We ran r²SCAN on RbOH·H2O (space group Cmc21) and found that its centre of the most intense infrared absorption band is 2630 cm-1, its intensity of the strongest IR band is 3812 km/mol, its summed IR intensity ΣI_IR is 6455 km/mol and its max. polar LO freq. is 3705 cm-1.

When ZnSiO3 (space group Ibam) is calculated with r²SCAN, the centre of the most intense infrared absorption band is 933 cm-1, the intensity of the strongest IR band is 880 km/mol, the summed IR intensity ΣI_IR is 3456 km/mol and the max. polar LO freq. is 1142 cm-1.

We ran r2SCAN and PBEsol+U on VTiLa2S6 (space group P21/c) and found that its centre of the most intense infrared absorption band is 176 cm-1, its intensity of the strongest IR band is 1320 km/mol, its summed IR intensity ΣI_IR is 10254 km/mol and its max. polar LO freq. is 372 cm-1.

When Fe3MnCa4O10 (space group P21/c) is calculated with r2SCAN+U and HSE06, the centre of the most intense infrared absorption band is 569 cm-1, the intensity of the strongest IR band is 1959 km/mol, the summed IR intensity ΣI_IR is 15663 km/mol and the max. polar LO freq. is 750 cm-1.